Computed values

Mg2NiZn (Fm-3m) by MS2 -> unit cell volume 242.3 Å³, number of formula units Z 4
LaIrCu (Imma) by MACE-MPA-0 (machine-learned potential) -> unit cell volume 224.5 Å³, number of formula units Z 4
AgPd5AlGa (I4mm) by DFT (r2SCAN) -> unit cell volume 237.9 Å³, number of formula units Z 2, volume per atom 14.87 Å³
Hf4PtCd (C2/m) by PET-MAD-S 1.6 (machine-learned potential) -> unit cell volume 243.6 Å³, number of atoms in the cell 12
RbScCdF6 (P312) by r²SCAN+SOC -> unit cell volume 168.6 Å³, number of formula units Z 1, volume per atom 18.73 Å³
Zr2PtSi2 (C2/m) by DFT (r2SCAN) -> unit cell volume 342.2 Å³, number of atoms in the cell 20
RhAuBi4 (Cm) by DFT (r2SCAN) -> unit cell volume 314.9 Å³, number of atoms in the cell 12
Ba2ThZrO6 (Fm-3m) by DFT (r2SCAN) -> unit cell volume (40 atoms) 674.4 Å³
Ga6InN2As5 (Cm) by PET-OMat-S (machine-learned potential) -> unit cell volume (28 atoms) 570.4 Å³
CaZn3O4 (Amm2) by RPBE -> unit cell volume 226.2 Å³, number of atoms in the cell 16, volume per atom 14.14 Å³
Be2Zn2Te3Se (Pm) by DFT (PBEsol) -> unit cell volume (8 atoms) 188.1 Å³
TiNbGe (P-62m) by PET-OMAD-S (machine-learned potential) -> unit cell volume 145.3 Å³, number of formula units Z 3
Ti4Ru5Ge (P4/mmm) by DFT (r2SCAN) -> unit cell volume 142.2 Å³, number of formula units Z 1, volume per atom 14.22 Å³
pyrargyrite Ag3SbS3 (R3c) by DFT (LDA) -> unit cell volume (hexagonal axes) 858.2 Å³, number of atoms in the cell 42, volume per atom 20.43 Å³
Ni3Al2Ge2 (R-3m) by DFT (PBEsol) -> unit cell volume (hexagonal axes, Z = 3) 276.6 Å³
Y3Zn2In (P4/mmm) by DFT (r2SCAN) -> unit cell volume 143.3 Å³, number of formula units Z 1
CrAu4 (I4/m) by PET-OMat-S (machine-learned potential) (remark: not the ground state) -> unit cell volume 172.6 Å³, number of formula units Z 2, volume per atom 17.26 Å³
Nb2MoSi2 (P4/mbm) by DFT (r2SCAN) -> unit cell volume 153.2 Å³, number of formula units Z 2
B2 ZrRu by DFT (PBE) -> unit cell volume 34.81 Å³, number of formula units Z 1
CaSc2ZrO6 (R32) by DFT (PBE) -> unit cell volume (hexagonal axes, 30 atoms) 379.1 Å³
Tl3VS4 (I-43m) by DFT (PBEsol) -> unit cell volume (16 atoms) 412.0 Å³
SrCaNi(PO4)2 (P-1) by r²SCAN+U -> unit cell volume 324.2 Å³, number of formula units Z 2
La2Au12Ga7 (P-6) by DFT (r2SCAN) -> unit cell volume 399.8 Å³, number of atoms in the cell 21
CsRbAgBi (P21/m) by r²SCAN+rVV10 -> unit cell volume (8 atoms) 323.0 Å³
ordered Hf0.5Ti0.5Ag (P4mm) by TPSS -> unit cell volume 71.81 Å³, number of atoms in the cell 4, volume per atom 17.95 Å³
Ti4In3 (P6/mmm) by DFT (r2SCAN) -> unit cell volume (7 atoms) 133.0 Å³
CdI2-type SiS2 by r²SCAN+D3(BJ) -> unit cell volume (3 atoms) 54.33 Å³
Ba3ZrTi2O9 (P-3m1) by DFT (PBEsol) -> unit cell volume 197.7 Å³, number of atoms in the cell 15
Y2AuAgSb4 (P-4m2) by PET-OMat-S (machine-learned potential) -> unit cell volume 195.7 Å³, number of atoms in the cell 8
TiSiC2 (P63mc) by DFT (PBE) -> unit cell volume 94.48 Å³, number of formula units Z 2
Si2Ge3C (Imm2) by DFT (LDA) -> unit cell volume 206.0 Å³, number of atoms in the cell 12
Zr2VCo2Cu (P21/m) by PET-OMat-S (machine-learned potential) -> unit cell volume 176.7 Å³, number of atoms in the cell 12